- TiNb2Mn4Zn (P4/mmm): r2SCAN net magnetic moment per formula unit 0.00 μB
- BeFLiO4S (#9): HSE06 net magnetic moment per formula unit 0.00 μB
- LiNbO3-type NiO3Pb: r2SCAN+rVV10 net magnetic moment per formula unit 0.00 μB
- BaNb2Sc4Te4 (#123): r2SCAN+rVV10 net magnetic moment per formula unit 0.00 μB
- B4Fe (#58): r2SCAN net magnetic moment per formula unit 0.18 μB
- MgMo3S4 (P-1): r2SCAN+rVV10 net magnetic moment per formula unit 0.00 μB
- CdMg2P2 (#115): BEEF-vdW net magnetic moment per formula unit 0.00 μB
- AgF6Rb2Ru (#225): BLYP (remark: another spin order may be lower) net magnetic moment per formula unit 1.00 μB
- TiWN2 (P4/mmm): r2SCAN net magnetic moment per formula unit 0.00 μB
- Au8NbTi (#83): PBEsol (remark: another spin order may be lower) net magnetic moment per formula unit 0.53 μB
- Co2FePd (#129): HSE06 (remark: another spin order may be lower) net magnetic moment per formula unit 7.19 μB
- Ir3Mg3Si8 (#216): r2SCAN net magnetic moment per formula unit 0.00 μB
- As2Ge2Mg (#141): r2SCAN+rVV10 net magnetic moment per formula unit 0.00 μB
- Mn2Tm (#194): r2SCAN (remark: 4f moments left out) net magnetic moment per formula unit 0.00 μB
- I6MnNa2 (#225): PBEsol (remark: another spin order may be lower) net magnetic moment per formula unit 3.15 μB
- BNi4Pr (#191): r2SCAN (remark: 4f moments left out) net magnetic moment per formula unit 0.00 μB
- Mo2Ti2V (#107): r2SCAN net magnetic moment per formula unit 0.00 μB
- RuSSe (#29): r2SCAN net magnetic moment per formula unit 0.00 μB
- Br6Cs2GaI (#15): r2SCAN+rVV10 net magnetic moment per formula unit 0.00 μB
- Ag2BaSnTe4 (#23): r2SCAN+rVV10 net magnetic moment per formula unit 0.00 μB
- FeLaO5Si (#15): r2SCAN+U net magnetic moment per formula unit 0.00 μB
- VMn2Ge (P4/mmm): LDA net magnetic moment per formula unit 0.81 μB
- Ir2TaZn (#139): r2SCAN net magnetic moment per formula unit 0.00 μB
- FeGaRh2 (#123): r2SCAN (remark: other calculations of this phase find no net moment) net magnetic moment per formula unit 4.32 μB
- MoS4Tl2 (#62): r2SCAN+rVV10 net magnetic moment per formula unit 0.00 μB
- DyOSi (#166): vdW-DF3-opt2 (remark: 4f moments left out) net magnetic moment per formula unit 0.00 μB
- H3NaO3Zn (#106): r2SCAN+rVV10 net magnetic moment per formula unit 0.00 μB
- HfS4V (#187): WC (remark: another spin order may be lower) net magnetic moment per formula unit 0.71 μB
- AsMn3Sn (#166): LDA (remark: not the ground state) net magnetic moment per formula unit 0.00 μB
- CuGaGeNi3 (#187): r2SCAN net magnetic moment per formula unit 0.00 μB
- Co7Ga (Fm-3m): r2SCAN net magnetic moment per formula unit 11.91 μB
- Co4N (Pm-3m): PBEsol+SOC net magnetic moment per formula unit 6.26 μB